r2SCAN gives Ta5Nb4In2 (space group No. 12) a nearest-neighbour bond length d(Ta–Nb) of 2.79 Å, a smallest tantalum–tantalum separation d_min of 2.84 Å and a nearest-neighbour bond length d(Ta–In) of 2.93 Å. r2SCAN predicts that a neutral O vacancy defect (v_O) in Ba2GaTaO6 (space group No. 225) (O-rich) has an energy of formation with atoms fixed at their unrelaxed positions of 6.47 eV and a change in net magnetisation of 0.0 Bohr magnetons. r2SCAN predicts that FeCo3Ni3 (space group I4mm) has a magnetization μ_0M (r2SCAN) of 1.61 T, a self-consistent anisotropy field Ba at the r2SCAN level of -0.75 T, a (BH)max upper limit (r2SCAN, self-consistent) of 0 kJ/m³ and a magnetic hardness parameter κ (self-consistent r2SCAN) of 0.00. r2SCAN gives InGaAl3N5 (space group No. 44) an average electron effective mass of 0.27 mₑ.